First-principles data

Crystal  Theory  Result
GaP containing 10^16.95 Mg atoms/cm³, grown at 850 °C and anion richness 0.7 (0 = anion-poor, 1 = anion-rich)  VASP (PBEsol)  log10 of the hole concentration in cm⁻³ 16.93; acceptor energy level 0.0392 eV; compensating charge density (log10 of the value in cm⁻³) 13.56; solute supersaturation Δμ -0.656 eV
BP containing 10^19 Be atoms/cm³, grown at 1100 °C and anion richness 0.2 (0 = anion-poor, 1 = anion-rich)  VASP (PBEsol)  log10 of the hole concentration in cm⁻³ 18.87; acceptor energy level 0.0710 eV; solute supersaturation Δμ -0.327 eV
GaSb containing 10^19 Mg atoms/cm³, grown at 550 °C and anion richness 0.5 (0 = anion-poor, 1 = anion-rich)  VASP (PBEsol with hybrid band edges)  log10 of the hole concentration in cm⁻³ 19.00; compensating charge density (log10 of the value in cm⁻³) 15.24; solute supersaturation Δμ -0.0224 eV
BAs, doped with 10^18 cm⁻³ Ge, grown at 900 °C with anion share 0.7  Ours   (r2SCAN)  log10 of the hole concentration in cm⁻³ 17.83; acceptor energy level 0.0503 eV; solute supersaturation Δμ -0.215 eV
SnS, doped with 10^16.3 cm⁻³ Ag, grown at 300 °C with anion share 1  VASP (PBEsol with hybrid band edges)  log10 of the hole concentration in cm⁻³ 18.29; acceptor energy level 0.00140 eV; log10 of the solid solubility limit in atoms/cm³ 18.31; solute supersaturation Δμ -0.247 eV
Al-doped 4H-SiC (N_Al = 10^20.2 cm⁻³, T_growth = 2200 °C, anion share = 1)  VASP (PBEsol)  log10 of the hole concentration in cm⁻³ 19.77; acceptor energy level 0.160 eV; log10 of the solid solubility limit in atoms/cm³ 20.70; solute supersaturation Δμ -0.512 eV
Si with 10% Ge, doped with 10^19.45 cm⁻³ In, grown at 425 °C  Ours   (r2SCAN)  log10 of the hole concentration in cm⁻³ 18.96; acceptor energy level 0.0777 eV
WS₂ containing 10^20 Nb atoms/cm³, grown at 900 °C and anion richness 1 (0 = anion-poor, 1 = anion-rich)  VASP (PBEsol)  log10 of the hole concentration in cm⁻³ 20.00; log10 of the solid solubility limit in atoms/cm³ 20.74; solute supersaturation Δμ -0.438 eV
as-grown Ge:Ga (Ga concentration 10^19.92 cm⁻³, growth at 800 °C)  VASP (PBEsol)  log10 of the hole concentration in cm⁻³ 19.92; log10 of the solid solubility limit in atoms/cm³ 20.90; solute supersaturation Δμ -0.690 eV
WS₂–25% MoS₂ solid solution with 10^20.5 cm⁻³ Nb doping, grown at 1100 °C (anion share 0.85)  Ours   (r2SCAN)  log10 of the hole concentration in cm⁻³ 20.50; acceptor energy level 0.107 eV; solute supersaturation Δμ -0.285 eV
beryllium-doped GaAs with a dopant concentration of 10^19.49 cm⁻³, annealed at 475 °C after growth at 1000 °C, an anion share of 0.5 and a hydrogen partial pressure of 10^−1 bar  HSE (33% exact exchange) defect energies in mass action  log10 of the hole concentration in cm⁻³ 19.49; compensating charge density (log10 of the value in cm⁻³) 15.37; log10 of the solid solubility limit in atoms/cm³ 20.30; solute supersaturation Δμ -0.418 eV
CuI containing 10^17 Zn atoms/cm³, grown at 350 °C and anion richness 0.77 (0 = anion-poor, 1 = anion-rich)  HSE (33% exact exchange) defect energies in mass action  log10 of the hole concentration in cm⁻³ 20.18
zinc-doped GaAs with a dopant concentration of 10^20.21 cm⁻³, annealed at 475 °C after growth at 1000 °C, an anion share of 0.77 and a hydrogen partial pressure of 10^−1 bar  VASP (PBEsol with hybrid band edges)  log10 of the hole concentration in cm⁻³ 20.16; acceptor energy level 0.0223 eV; compensating charge density (log10 of the value in cm⁻³) 19.15; solute supersaturation Δμ -0.112 eV
C-doped InAs–47% GaAs (doping level 10^16.1 cm⁻³) annealed at 400 °C after growth at 500 °C in 10^−1 bar of hydrogen at anion share 0.6  VASP (PBEsol with hybrid band edges)  log10 of the hole concentration in cm⁻³ 7.303; acceptor energy level 0.0179 eV; compensating charge density (log10 of the value in cm⁻³) 15.75; solute supersaturation Δμ 1.51 eV
SnS containing 10^18 Na atoms/cm³, grown at 400 °C and anion richness 1 (0 = anion-poor, 1 = anion-rich)  HSE (33% exact exchange) defect energies in mass action  log10 of the hole concentration in cm⁻³ 18.72; compensating charge density (log10 of the value in cm⁻³) 12.22; log10 of the solid solubility limit in atoms/cm³ 19.45; solute supersaturation Δμ -0.300 eV
Al-doped 4H-SiC (N_Al = 10^20 cm⁻³, T_growth = 2100 °C, anion share = 1)  VASP (PBEsol with hybrid band edges)  log10 of the hole concentration in cm⁻³ 17.60; acceptor energy level 0.354 eV; solute supersaturation Δμ -0.183 eV
SnSe containing 10^20.2 Na atoms/cm³, grown at 700 °C and anion richness 0.6 (0 = anion-poor, 1 = anion-rich)  VASP (PBEsol with hybrid band edges)  log10 of the hole concentration in cm⁻³ 20.19; log10 of the solid solubility limit in atoms/cm³ 20.31; solute supersaturation Δμ -0.0510 eV
Si with 40% Ge, doped with 10^19.63 cm⁻³ Ga, grown at 900 °C  VASP (PBEsol)  log10 of the hole concentration in cm⁻³ 19.63; acceptor energy level 0.0249 eV; solute supersaturation Δμ -0.361 eV
Ge, doped with 10^18 cm⁻³ In and 10^19.8 cm⁻³ Sb, grown at 900 °C  VASP (PBEsol)  log10 of the hole concentration in cm⁻³ 17.13; compensating charge density (log10 of the value in cm⁻³) 19.8; log10 of the solid solubility limit in atoms/cm³ 19.60; solute supersaturation Δμ 0.190 eV
ZnTe containing 10^17.3 Li atoms/cm³, grown at 800 °C and anion richness 1 (0 = anion-poor, 1 = anion-rich)  VASP (PBEsol with hybrid band edges)  log10 of the hole concentration in cm⁻³ 17.43; compensating charge density (log10 of the value in cm⁻³) 15.54; log10 of the solid solubility limit in atoms/cm³ 20.68; solute supersaturation Δμ -0.740 eV
niobium-doped WSe₂ with a dopant concentration of 10^19.5 cm⁻³, annealed at 425 °C after growth at 1000 °C, an anion share of 0.3 and a hydrogen partial pressure of 10^−3.5 bar  HSE06 defect energies with mass action  log10 of the hole concentration in cm⁻³ 18.65; solute supersaturation Δμ -0.883 eV
as-grown Si:B (B concentration 10^20.4 cm⁻³, growth at 1000 °C)  HSE (25% exact exchange in Si, 33% in Ge) defect energies with mass action  log10 of the hole concentration in cm⁻³ 20.39; compensating charge density (log10 of the value in cm⁻³) 12.05; solute supersaturation Δμ 0.575 eV
ZnTe–20% CdTe solid solution with 10^17 cm⁻³ P doping, grown at 800 °C (anion share 0.65)  VASP (PBEsol with hybrid band edges)  log10 of the hole concentration in cm⁻³ 17.07; acceptor energy level 0.0457 eV; compensating charge density (log10 of the value in cm⁻³) 12.95; solute supersaturation Δμ -0.536 eV
CuScO2, doped with 10^20.3 cm⁻³ Mg, grown at 1100 °C with anion share 0.5 and copper share 1  VASP (PBEsol with hybrid band edges)  log10 of the hole concentration in cm⁻³ 18.64; log10 of the solid solubility limit in atoms/cm³ 20.64; solute supersaturation Δμ -0.174 eV
silicon containing 10^20 Ga atoms/cm³ and 10^16 Sb atoms/cm³, heat-treated at 300 °C following growth in a 10^−1 bar hydrogen ambient at 1200 °C  HSE (25% exact exchange in Si, 33% in Ge) defect energies with mass action  log10 of the hole concentration in cm⁻³ 20.00; log10 of the solid solubility limit in atoms/cm³ 20.06; solute supersaturation Δμ -0.0361 eV
GaAs–30% GaSb solid solution with 10^18.5 cm⁻³ Be doping, grown at 600 °C (anion share 0.5)  Ours   (r2SCAN)  log10 of the hole concentration in cm⁻³ 18.50; log10 of the solid solubility limit in atoms/cm³ 20.36; solute supersaturation Δμ -0.724 eV
AlSb, doped with 10^18.7 cm⁻³ Sn, grown at 525 °C with anion share 0.4  Ours   (r2SCAN)  log10 of the hole concentration in cm⁻³ 17.58; solute supersaturation Δμ 0.0875 eV
InP containing 10^17.1 Zn atoms/cm³, grown at 620 °C and anion richness 1 (0 = anion-poor, 1 = anion-rich)  Ours   (r2SCAN)  log10 of the hole concentration in cm⁻³ 17.08; acceptor energy level 0.0331 eV; compensating charge density (log10 of the value in cm⁻³) 12.89; log10 of the solid solubility limit in atoms/cm³ 17.94; solute supersaturation Δμ -0.236 eV
silicon-doped BP with a dopant concentration of 10^19.6 cm⁻³, annealed at 700 °C after growth at 1100 °C, an anion share of 0 and a hydrogen partial pressure of 10^−1 bar  HSE (25% exact exchange, 33% in cubic BN) defect energies in mass action  log10 of the hole concentration in cm⁻³ 19.42; log10 of the solid solubility limit in atoms/cm³ 18.98; solute supersaturation Δμ 0.292 eV
CdTe–50% ZnTe solid solution with 10^18.35 cm⁻³ As doping, grown at 950 °C (anion share 0.42)  VASP (PBEsol)  log10 of the hole concentration in cm⁻³ 18.42; compensating charge density (log10 of the value in cm⁻³) 14.32; log10 of the solid solubility limit in atoms/cm³ 19.95; solute supersaturation Δμ -0.671 eV
Si, doped with 10^16 cm⁻³ In, grown at 1200 °C  HSE (25% exact exchange in Si, 33% in Ge) defect energies with mass action  log10 of the hole concentration in cm⁻³ 15.92
CuI with 20% CuBr, doped with 10^16.35 cm⁻³ Li, grown at 225 °C with anion share 0.74  VASP (PBEsol with hybrid band edges)  log10 of the hole concentration in cm⁻³ 18.43; acceptor energy level 0.167 eV; compensating charge density (log10 of the value in cm⁻³) 17.24